With GGA-PBEsol, we obtain for rhombohedral Al4C3 (No. 166) (under an applied pressure of 8 GPa) a min. optical phonon freq. at Γ (imag. as negative) of 166.3 cm⁻¹, a lattice thermal conductivity (κ_xx + κ_yy + κ_zz)/3 at 300 K of 34.14 W m⁻¹ K⁻¹, a lattice thermal conductivity perpendicular to the c axis at 300 K of 36.19 W m⁻¹ K⁻¹, a κ_L,c(300 K) of 30.05 W m⁻¹ K⁻¹ and an average lattice thermal conductivity of the isotopically pure crystal at 300 K of 34.20 W m⁻¹ K⁻¹.
Calculations on AuCu2In (P-3m1) with PET-OMAD-S (machine-learned potential) yield a min. optical phonon freq. at Γ (imag. as negative) of 58.79 cm⁻¹.
Calculations on a 2D sheet of ZrS2 (uniaxially strained by +1.5% along a shortest lattice vector, transverse dimensions unchanged) with GFN1-xTB (tight binding) yield a min. optical phonon freq. at Γ (imag. as negative) of 154.1 cm⁻¹.
Calculations on HfN (No. 194) (-0.8% uniaxial deformation along [0001]) with r²SCAN yield a min. optical phonon freq. at Γ (imag. as negative) of 143.1 cm⁻¹.